DFT results

At the r²SCAN with HSE06 band edges level, a native strontium interstitial (Sr(i)) in Sr3B2S6 in C2/c (remark: further charges may be stable) shows a transition level ε(2+/+) measured from the VBM of 2.05 eV, a transition level ε(2+/+) measured down from the CBM of 1.25 eV, a transition level ε(+/0) measured from the VBM of 2.67 eV and a transition level ε(+/0) measured down from the CBM of 0.63 eV.
According to DFT-r2SCAN, Y2AgZnAs2O2 in P-4m2 has an average self-force constant of Y of 177 N/m, an average self-force constant of Ag of 81 N/m, an average self-force constant of Zn of 67 N/m, an average self-force constant of As of 98 N/m and an average self-force constant of O of 176 N/m.
At the DFT (LDA) level, W2O2I3Br5 in P1 (remark: doubtful: it includes the strain energy of another functional's geometry) shows a WOBr4–WOI4 mixing energy (I4 endmembers as reference) of 4.666 meV/atom.
At the DFT-r2SCAN level, a pair made of substitutional nitrogen on the oxygen site and substitutional nitrogen on the oxygen site (N(O)–N(O)) in α-quartz SiO2 in P3221 shows a minimum energy found with respect to the nearest pair for charge -2 and defect–defect distance 3.56 Å of -0.14 eV and a minimum energy found with respect to the nearest pair for charge -2 and defect–defect distance 3.58 Å of -0.12 eV.
At the DFT-r2SCAN level, AlHf4N4 in I4/m (external pressure of 4 GPa) shows a near-Fermi-level density of states (DOS, window half-width ≈ 0.2 eV) of 0.401 states/eV per atom.
At the r²SCAN+D3(BJ)-ATM level, SnGeSiO6 in P312 (-4.5% equibiaxial strain in (0001)) shows a cell volume per atom of 9.0 Å³/atom.
At the DFT-PBEsol level, Nb3N in R-3c shows a near-Fermi-level density of states (DOS, window half-width ≈ 0.2 eV) of 0.693 states/eV per atom.
At the DFT-PBEsol level, YCu3Ga2 in Cmmm (lattice parameters set to YCu3Al2 values) shows an e-ph coupling constant of 0.362 and an electron mean free path at 300 K of 9.335 nm.
At the DFT-HSE06 level, substitutional chlorine on the selenium site (Cl(Se)) in Rh2AgSe4 in I41/amd (1-in-16 replacement) shows a substitution energy E_sub of -0.48 eV.
According to r²SCAN+D4, KLa7Pt2Rh2Te6 in P-3m1 has a calculated energy band gap of 0.00 eV.
At the r²SCAN+rVV10 level, NbWS4 in C2/m shows a ΔHf of -0.97 eV atom⁻¹.
According to DFT-r2SCAN, Ga7Sn in I4/mmm has an abs. cross section per particle volume (small sphere in water, 400–700 nm) of 2.4 μm²/μm³ and an abs. cross section per particle volume (small sphere in water, 700–1350 nm) of 0.88 μm²/μm³.